BiSF in P3m1, trigonal was studied in r2SCAN shifted to the HSE06 gap + spin-orbit coupling, where its refractive index extrapolated to infinite wavelength equals 2.87, its ε_inf equals 8.22, its refractive index at a wavelength of 589 nm equals 3.22, its zero-frequency electronic birefringence Δn(0) equals 0.216, its optical anisotropy Δn (589 nm) equals 0.280 and its absorption threshold for vertical transitions at α = 1 μm⁻¹ equals 1.54 eV.
Within r2SCAN+U shifted to the HSE06 gap, Mn₃In₂Sb₃O₁₄ in C2/m, monoclinic is found to have a n (λ = 589 nm, E at 14° to c) of 2.01, a refractive index at 589 nm in a direction 20° from the a axis of 2.07 and an index of refraction for b-polarized light (589 nm) of 2.08.
CrNi in P4/mmm, tetragonal was studied in r2SCAN, where its magnitude of CQ(Ni) equals 3.09 MHz and its highest Ni NQR frequency equals 1.55 MHz.
Within r2SCAN, Zr₄CuGe in P4/mcc, tetragonal is found to have a cell volume per atom of 19.7 Å3/atom.